DFT results

When H at an interstitial site in TiO2-II is calculated with HSE06 (remark: further charges may be stable), the transition level above valence band (+1/0) is 3.66 eV and the transition level below conduction band (+1/0) is 0.53 eV.
We ran r2SCAN+rVV10 on BaHgUBr6 in P-31c and found that its other spins edge below the valence band top is 0.18 eV and its other spins edge above the conduction band bottom is 0.88 eV.
When NaRbSeO4 in I-4 is calculated with PBEsol, the theoretical band gap is 3.92 eV.
When LaNiSb in P6_3/mmc is calculated with LDA (remark: doubtful: it includes the strain energy of another functional's geometry), the formation energy is -0.87 eV per atom.
When AuTeI in P2_1/c is calculated with vdW-DF2, the formation energy is -0.14 eV per atom.
We ran r2SCAN+rVV10 on Ba2CdS3 in Pnma (for T = 300 K) and found that its frequency below which heat is carried in 100 nm grains (50%) is 48 cm-1 and its frequency below which heat is carried in 100 nm grains (90%) is 103 cm-1.
When Ba2Ge in Fm-3m is calculated with r²SCAN, the electrons per atom (filled shells, Ba 5p) is 6.0, the band centre from the valence band top (filled shells, Ba 5p) is -14.10 eV, the electrons per atom (filled shells, Ge 4s) is 1.7, the band centre from the valence band top (filled shells, Ge 4s) is -7.00 eV, the electrons per atom (filled shells, Ge 4p) is 4.4 and the band centre from the valence band top (filled shells, Ge 4p) is -0.84 eV.
When CdNiC2O6 in R-3 is calculated with r2SCAN+rVV10, the magnetic moment is 0.20 μB per atom.